First-principles data

With r²SCAN with HSE06 band edges, we obtain for the sulfur self-interstitial in Mg₂SnS₄ [Pnma] (growth conditions giving the lowest defect formation energy) (remark: further charges may be stable) a defect formation energy at mid-gap of 1.45 eV.